{"formula": "ferroelectric orthorhombic hafnium(IV) oxide", "case": "Ti dopant on a Hf site", "xc": "hybrid DFT (HSE06)", "emission linewidth at room temperature for hole capture by the -1 charge state [eV]": 0.68}